Calculated properties

r2SCAN predicts that fluorite-type NbH2 (spin-orbit: if heavy) has a logarithmic mean energy of the phonons that couple in r2SCAN, with any correction for spin-orbit coupling of 22.3 meV, a London penetration depth without defects in r2SCAN, with any correction for spin-orbit coupling of 39 nm, a coherence length without defects in r2SCAN, with any correction for spin-orbit coupling of 549 nm, a spread of the superconducting gap over the Fermi surface in r2SCAN, with any correction for spin-orbit coupling of 25 % and a product of λ and the phonons' mean square energy in r2SCAN, with any correction for spin-orbit coupling of 1096 meV².
r2SCAN gives NaC6 [P2/m] (spin-orbit: if heavy) a logarithmic mean energy of the phonons that couple in r2SCAN, with any correction for spin-orbit coupling of 49.8 meV, a London penetration depth without defects in r2SCAN, with any correction for spin-orbit coupling of 53 nm, a coherence length without defects in r2SCAN, with any correction for spin-orbit coupling of 12 nm, a spread of the superconducting gap over the Fermi surface in r2SCAN, with any correction for spin-orbit coupling of 62 % and a product of λ and the phonons' mean square energy in r2SCAN, with any correction for spin-orbit coupling of 8708 meV².